{"compound": "V2IrB2", "space_group": "Pnnm", "method": "r2SCAN", "mean interband ε2 from 800 to 2500 nm": 57}
{"compound": "Y2InSn", "space_group": "Amm2", "method": "r2SCAN", "mean interband ε2 from 800 to 2500 nm": 18}
{"compound": "Pd3Ag2Ga", "space_group": "Cmmm", "method": "r2SCAN", "mean interband ε2 from 800 to 2500 nm": 28}
{"compound": "NbGe", "space_group": "Cmcm", "method": "r2SCAN", "mean interband ε2 from 800 to 2500 nm": 32}
{"compound": "ScHfGe2", "space_group": "Amm2", "method": "r2SCAN", "mean interband ε2 from 800 to 2500 nm": 24}
{"compound": "Hf2CuAl3", "space_group": "Cm", "method": "r2SCAN", "mean interband ε2 from 800 to 2500 nm": 30}
{"compound": "Ti3Ni2IrGa3", "space_group": "P-62m", "method": "r2SCAN", "mean interband ε2 from 800 to 2500 nm": 24}
{"compound": "Dy3Pd2Ga9", "space_group": "Immm", "method": "r2SCAN", "mean interband ε2 from 800 to 2500 nm": 39}
{"compound": "MgTiRh2", "space_group": "P4/mmm", "method": "r2SCAN", "mean interband ε2 from 800 to 2500 nm": 42}
{"compound": "NiPd2Zn", "space_group": "I4/mmm", "method": "r2SCAN", "mean interband ε2 from 800 to 2500 nm": 28}
{"compound": "Ba5InI4", "space_group": "I4/m", "method": "r2SCAN+rVV10", "mean interband ε2 from 800 to 2500 nm": 13}
{"compound": "Sr2AuGa3Ge4", "space_group": "P-4m2", "method": "r2SCAN", "mean interband ε2 from 800 to 2500 nm": 23}